First-principles data

SrAgW2O8 (P-1, triclinic) / r2SCAN shifted to the HSE06 gap / lowest photon energy with direct absorption coefficient α_dir ≥ 10 μm⁻¹: 1.89 eV / limiting efficiency of a 0.5-micrometre-thick solar cell based on the direct absorption spectrum: 17.7 %
Na6PbBr8 (Fm-3m, cubic) / r2SCAN shifted to the HSE06 gap + spin-orbit coupling / lowest photon energy with direct absorption coefficient α_dir ≥ 10 μm⁻¹: 4.13 eV / absorption coefficient at 589 nm from direct transitions: 0.00 per μm / limiting efficiency of a 0.5-micrometre-thick solar cell based on the direct absorption spectrum: 0.0 %
Ca2AgO3 (C2/m, monoclinic) / r2SCAN shifted to the HSE06 gap / lowest photon energy with direct absorption coefficient α_dir ≥ 10 μm⁻¹: 1.53 eV / limiting efficiency of a 0.5-micrometre-thick solar cell based on the direct absorption spectrum: 28.1 %
Cs2ZnFe(CN)6 (Fm-3m, cubic) / r2SCAN shifted to the HSE06 gap / lowest photon energy with direct absorption coefficient α_dir ≥ 10 μm⁻¹: 6.36 eV / absorption coefficient at 589 nm from direct transitions: 0.00 per μm / limiting efficiency of a 0.5-micrometre-thick solar cell based on the direct absorption spectrum: 0.0 %
Fr2KTmCl6 (Fm-3m) / r2SCAN+rVV10 shifted to the HSE06 gap / lowest photon energy with direct absorption coefficient α_dir ≥ 10 μm⁻¹: 6.95 eV / absorption coefficient at 589 nm from direct transitions: 0.00 per μm / limiting efficiency of a 0.5-micrometre-thick solar cell based on the direct absorption spectrum: 0.0 %
Fr2NaScF6 (Fm-3m) / r2SCAN shifted to the HSE06 gap + spin-orbit coupling / lowest photon energy with direct absorption coefficient α_dir ≥ 10 μm⁻¹: 8.57 eV / absorption coefficient at 589 nm from direct transitions: 0.00 per μm / limiting efficiency of a 0.5-micrometre-thick solar cell based on the direct absorption spectrum: 0.0 %
Mg4P6ON12 (I-43m, cubic) / r2SCAN shifted to the HSE06 gap / lowest photon energy with direct absorption coefficient α_dir ≥ 10 μm⁻¹: 6.79 eV / absorption coefficient at 589 nm from direct transitions: 0.00 per μm / limiting efficiency of a 0.5-micrometre-thick solar cell based on the direct absorption spectrum: 0.0 %
Cs2LiTlCl6 (Fm-3m) / r2SCAN+rVV10 shifted to the HSE06 gap / lowest photon energy with direct absorption coefficient α_dir ≥ 10 μm⁻¹: 3.79 eV / absorption coefficient at 589 nm from direct transitions: 0.00 per μm / limiting efficiency of a 0.5-micrometre-thick solar cell based on the direct absorption spectrum: 2.7 %
Re4O9Cl8 (P-1, triclinic) / r2SCAN+rVV10 shifted to the HSE06 gap / lowest photon energy with direct absorption coefficient α_dir ≥ 10 μm⁻¹: 1.65 eV / limiting efficiency of a 0.5-micrometre-thick solar cell based on the direct absorption spectrum: 23.1 %
Cs2KScF6 (Fm-3m, cubic) / r2SCAN shifted to the HSE06 gap / lowest photon energy with direct absorption coefficient α_dir ≥ 10 μm⁻¹: 9.36 eV / absorption coefficient at 589 nm from direct transitions: 0.00 per μm / limiting efficiency of a 0.5-micrometre-thick solar cell based on the direct absorption spectrum: 0.0 %
Sr2FeSbO6 (Fm-3m, cubic) / r2SCAN+U shifted to the HSE06 gap / lowest photon energy with direct absorption coefficient α_dir ≥ 10 μm⁻¹: 4.17 eV / absorption coefficient at 589 nm from direct transitions: 0.00 per μm / limiting efficiency of a 0.5-micrometre-thick solar cell based on the direct absorption spectrum: 0.2 %
Rb2ZrBr8 (C2/m, monoclinic) / r2SCAN+rVV10 shifted to the HSE06 gap / lowest photon energy with direct absorption coefficient α_dir ≥ 10 μm⁻¹: 3.46 eV / absorption coefficient at 589 nm from direct transitions: 0.00 per μm / limiting efficiency of a 0.5-micrometre-thick solar cell based on the direct absorption spectrum: 2.4 %
Er3Ga5O12 (Ia-3d) / r2SCAN shifted to the HSE06 gap / lowest photon energy with direct absorption coefficient α_dir ≥ 10 μm⁻¹: 6.07 eV / absorption coefficient at 589 nm from direct transitions: 0.00 per μm / limiting efficiency of a 0.5-micrometre-thick solar cell based on the direct absorption spectrum: 0.0 %
Mn3Cr2Ge3O12 (Ia-3d) / r2SCAN+U shifted to the HSE06 gap / lowest photon energy with direct absorption coefficient α_dir ≥ 10 μm⁻¹: 4.83 eV / absorption coefficient at 589 nm from direct transitions: 0.00 per μm / limiting efficiency of a 0.5-micrometre-thick solar cell based on the direct absorption spectrum: 0.0 %
SrLa2Se4 (Fd-3m, cubic) / r2SCAN+rVV10 shifted to the HSE06 gap / lowest photon energy with direct absorption coefficient α_dir ≥ 10 μm⁻¹: 3.43 eV / absorption coefficient at 589 nm from direct transitions: 0.00 per μm / limiting efficiency of a 0.5-micrometre-thick solar cell based on the direct absorption spectrum: 2.4 %
Fr2TlScCl6 (Fm-3m, cubic) / r2SCAN+rVV10 shifted to the HSE06 gap / lowest photon energy with direct absorption coefficient α_dir ≥ 10 μm⁻¹: 5.50 eV / absorption coefficient at 589 nm from direct transitions: 0.00 per μm / limiting efficiency of a 0.5-micrometre-thick solar cell based on the direct absorption spectrum: 0.0 %